Computed values

cubic CrF6K2Li [Fm-3m, No. 225], substitutional barium on the potassium site, 1 in 8 | HSE06 (remark: doubtful: the run may have ended in a false, metastable or unconverged electronic or spin state) | computed widest gap in the density of states around E_F 3.946 eV | computed gap between the highest occupied and lowest unoccupied levels 0.431 eV
monoclinic InN4ScY2 [C2/m, No. 12] | HSE06 | computed widest gap in the density of states around E_F 1.940 eV | computed gap between the highest occupied and lowest unoccupied levels 1.940 eV